## Li2ZnFe2(AsO3)2(OH)2 (C2/m)
r²SCAN+U results
conventional cell volume (34 atoms): 409.7 Å³

## BSb (P63/mmc)
LDA results
cell volume (4 atoms): 88.84 Å³
volume per atom: 22.21 Å³

## Pb2MgWO6 (lead magnesium tungstate) (Fm-3m)
PBEsol results
unit-cell volume (Z = 4): 500.9 Å³

## WPt12Al3 (P4/mmm)
r2SCAN results
unit cell volume (Z = 1): 238.6 Å³

## ErFe2Si2 (I4/mmm)
PBEsol results
cell volume (10 atoms): 144.0 Å³
volume per atom: 14.40 Å³

## Cs2Ba2O3 (R-3m)
r2SCAN results
volume of the unit cell (hexagonal axes): 555.0 Å³
number of formula units Z: 3

## hexagonal close-packed palladium
EAM (force field) results
volume of the conventional unit cell: 29.65 Å³
number of atoms in the cell: 2

## Fr4CuBr3 (Cmmm)
r2SCAN results
unit cell volume: 832.2 Å³
number of atoms in the cell: 16

## InGa2SbBi2 (P3m1)
PET-OMAD-S (machine-learned potential) results
unit cell volume: 195.8 Å³
number of atoms in the cell: 6

## ordered Hf0.5Ti0.25Zr0.25N (I-4m2)
PET-MAD-S 1.6 (machine-learned potential) results
unit-cell volume (16 atoms): 181.2 Å³
volume per atom: 11.33 Å³

## NbMo2Pt2Ga6 (Cm)
PBEsol results
unit cell volume: 334.9 Å³
number of atoms in the cell: 22

## Zn2HgO3 (C2/m)
r2SCAN results
cell volume V (Z = 4): 279.3 Å³

## TiNiGe (Pnma)
HISS results
volume of the conventional unit cell (12 atoms): 160.9 Å³
volume per atom: 13.41 Å³

## BaMoF4 (I4/mcm)
r²SCAN+U results
unit-cell volume: 436.6 Å³
number of formula units Z: 4

## MnGaSe2Cl (P2/m)
PBEsol results
remark: not the ground state
volume of the conventional unit cell: 110.3 Å³
number of formula units Z: 1
volume per atom: 22.06 Å³

## Ba2Si3O8 (dibarium trisilicate) (P21)
r2SCAN results
cell volume: 817.4 Å³
number of atoms in the cell: 52

## NiCuZn2 (P4/mmm)
r2SCAN results
unit cell volume: 48.12 Å³
number of formula units Z: 1

## ZnHfO3 (R3c)
PET-OMat-S (machine-learned potential) results
volume of the conventional unit cell (hexagonal axes, Z = 6): 356.0 Å³
volume per atom: 11.87 Å³

## RuI2F2 (Cmmm)
r2SCAN results
unit cell volume (10 atoms): 249.8 Å³

## Zn2PbO4 (Fd-3m)
HSE06 results
conventional cell volume: 680.0 Å³
number of atoms in the cell: 56

## TaSi7C3Ge5 (R3m)
PET-MAD-S 1.6 (machine-learned potential) results
unit cell volume (hexagonal axes): 826.2 Å³
number of atoms in the cell: 48

## Ba3PO2N2F (C2/c)
r2SCAN results
unit cell volume (Z = 4): 613.4 Å³

## Ba2LaReO6 (Fm-3m)
r2SCAN results
unit cell volume (40 atoms): 640.0 Å³

## TiSnO4 (Cmmm)
r²SCAN+rVV10 results
unit cell volume (12 atoms): 134.2 Å³